Computed values

Formula; Symmetry; Functional; Photon energy hν at the 1 per micron onset of direct absorption [eV]; Computed excess of the optical onset over the energy gap [eV]; Photon energy hν at the 10 per micron onset of direct absorption [eV]; Direct-transition absorption coefficient α(589 nm) [per μm]; Theoretical maximum power conversion efficiency of a 0.5 μm thick solar cell from direct absorption [%]
Ag2HfF6; P4_2/mnm, no. 136; r²SCAN shifted to the HSE06 gap; 5.01; 0.70; 7.28; 0.00; 0.0